Simulation summary

Formula, Symmetry, Case, Theory, Remark, Result
gallium arsenide (GaAs), -, "lead substituting for gallium, at the defect's most favorable μ limit", r2SCAN with HSE06 band edges, -, formation energy with Fermi level at valence band top (charge +1) 0.29 eV; formation energy with Fermi level at valence band top (charge 0) 1.48 eV; formation energy with Fermi level at valence band top (charge -1) 2.96 eV
monoclinic zirconium dioxide, "P2_1/c, no. 14", "indium substituting for zirconium, at the defect's most favorable μ limit", r2SCAN with HSE06 band edges, further charges may be stable, formation energy with Fermi level at valence band top (charge -1) 3.01 eV